DFT results

rhombohedral gadolinium monoxide (GdO) [R3m] was studied in HSE06 hybrid DFT, where its maximum spin magnetic moment on a single atom equals 6.954 μ_B.
Rb2MnNiF8 [P21/c] was studied in PBE+U, where its maximum spin magnetic moment on a single atom equals 3.090 μ_B.
KFeSe2 [C2] was studied in r2SCAN+rVV10, where its maximum spin magnetic moment on a single atom equals 3.334 μ_B. In experiments on KFeSe2 (C2/c), the ordered moment is 3 μB (for Fe, moment perpendicular to chain).
Within r2SCAN+rVV10, a free-standing 2D crystal of monoclinic Br$_6$IrTi [C2] (layer count 1) is found to have a maximum spin magnetic moment on a single atom of 0.896 μ_B.
monoclinic CaCu$_3$O$_{12}$V$_4$ [C2/m] was studied in PBE+U, where its maximum spin magnetic moment on a single atom equals 1.030 μ_B.
Within DFT (PBEsol), trigonal BrCrLiP [P3m1] is found to have a maximum spin magnetic moment on a single atom of 2.920 μ_B.
Within DFT (PBEsol), rhombohedral perovskite lanthanum manganite (ferromagnetic) is found to have a maximum spin magnetic moment on a single atom of 3.329 μ_B. When LaMnO3 (orthorhombic, Pnma) is measured, the ordered moment is 3.87 μB (for Mn).
tetragonal O$_6$Pb$_2$RuTi [I4/m] (uniaxial [001] strain of -1.6%) was studied in HSE06 hybrid DFT, where its maximum spin magnetic moment on a single atom equals 1.139 μ_B.